First-principles data

Q: What does SevenNet-l3i5 (machine-learned potential) give for SrPtSi$_3$ (space group Fmm2)?
A: The unit cell volume is 375.7 Å³ and the number of atoms in the cell is 20.

Q: What does HSE12s give for PbSe (space group P6$_3$/mmc)?
A: The conventional cell volume is 117.5 Å³, the number of atoms in the cell is 4 and the volume per atom is 29.38 Å³.

Task: estimate the DFT-HSE06 result for Au$_2$InSn$_2$Sb (space group P-4m2).
Answer: volume of the unit cell 151.7 Å³, number of atoms in the cell 6 and volume per atom 25.28 Å³

Task: estimate the r²SCAN+U result for Sm$_4$Ni$_4$O$_{11}$ (space group P-1).
Answer: conventional cell volume 438.9 Å³ and number of formula units Z 2

Task: estimate the r²SCAN+rVV10 result for SbAsS3 (space group Pnn2).
Answer: unit-cell volume (Z = 4) 498.6 Å³

Task: estimate the PW91 result for W$_5$Nb (space group Cmmm).
Answer: volume of the unit cell 197.8 Å³, number of atoms in the cell 12 and volume per atom 16.49 Å³

Task: estimate the DFT-r2SCAN result for CaRe2Si2 (space group I4/mmm).
Answer: volume of the unit cell (Z = 2) 172.7 Å³

Q: What does PET-OMat-S (machine-learned potential) give for HfVSi$_4$ (space group Pm)?
A: The volume of the unit cell is 88.60 Å³, the number of atoms in the cell is 6 and the volume per atom is 14.77 Å³.